DFT results

At the DFT-HSE06 level, C14H8O4 (P2_1/c) shows a calculated band gap of 2.43 eV.